Computed values

compound; symmetry; functional; elastic Debye temperature θ_D [K]
orthorhombic HfV3CN2; #44; PBEsol; 629.5